Calculated properties

crystal, symmetry, case, functional, result
trigonal Hf2 Mg1 N3, P-3m1, at: M, "r2SCAN, harmonic", "lowest zone-center optical phonon frequency from r2SCAN (imaginary modes shown as negative) 97 cm-1; highest zone-centre mode frequency from r²SCAN, neglecting LO–TO splitting 645 cm-1; lowest cell-doubling phonon frequency (r2SCAN, negative if imaginary) 55 cm-1; softest unstable phonon frequency calculated with the r2SCAN functional (negative, or 0 if there is none) 0 cm-1; highest frequency in the r²SCAN phonon dispersion 650 cm-1; mean vibrational frequency from the r²SCAN functional 345 cm-1"
hexagonal B4 Ta1 Y1, P6/mmm, -, "r2SCAN, harmonic", "lowest zone-center optical phonon frequency from r2SCAN (imaginary modes shown as negative) 170 cm-1; highest zone-centre mode frequency from r²SCAN, neglecting LO–TO splitting 775 cm-1; lowest cell-doubling phonon frequency (r2SCAN, negative if imaginary) 93 cm-1; softest unstable phonon frequency calculated with the r2SCAN functional (negative, or 0 if there is none) 0 cm-1; highest frequency in the r²SCAN phonon dispersion 795 cm-1; mean vibrational frequency from the r²SCAN functional 470 cm-1"
orthorhombic Bi1 Ga1 O3, Pnma, -, "r2SCAN, harmonic", "lowest zone-center optical phonon frequency from r2SCAN (imaginary modes shown as negative) -53 cm-1; highest zone-centre mode frequency from r²SCAN, neglecting LO–TO splitting 654 cm-1; lowest cell-doubling phonon frequency (r2SCAN, negative if imaginary) -58 cm-1; softest unstable phonon frequency calculated with the r2SCAN functional (negative, or 0 if there is none) -58 cm-1; highest frequency in the r²SCAN phonon dispersion 654 cm-1"